{"formula": "Fe4F13 (iron fluoride)", "sg": "Cm", "xc": "PBE+U", "unit cell volume [Å³]": 471.2, "number of atoms in the cell": 34, "volume per atom [Å³]": 13.86}
{"formula": "Au2CdSnS4 (gold cadmium tin sulfide)", "sg": "Pmn21", "xc": "DFT (r2SCAN)", "cell volume [Å³]": 398.3, "number of formula units Z": 2}
{"formula": "Cs5AuO2Te", "sg": "P4/mmm", "xc": "DFT-LDA", "volume of the conventional unit cell (9 atoms) [Å³]": 318.6}
{"formula": "Cs3Sr2NpSe6 (cesium strontium neptunium selenide)", "sg": "C2/m", "xc": "r2SCAN+rVV10", "unit cell volume (24 atoms) [Å³]": 833.8, "volume per atom [Å³]": 34.74}
{"formula": "TiCu4", "sg": "I4/m", "xc": "DFT (PBEsol)", "unit cell volume [Å³]": 121.8, "number of atoms in the cell": 10}
{"formula": "BaFe2P2 (barium iron phosphide)", "sg": "I4/mmm", "xc": "DFT-LDA", "unit cell volume (10 atoms) [Å³]": 169.1}
{"formula": "nickeline (NiAs)", "sg": "P63/mmc", "xc": "r2SCAN+rVV10", "unit cell volume (4 atoms) [Å³]": 55.87, "volume per atom [Å³]": 13.97}
{"formula": "BaZn2P2", "sg": "I4/mmm", "xc": "DFT (PBEsol)", "unit cell volume (10 atoms) [Å³]": 203.9}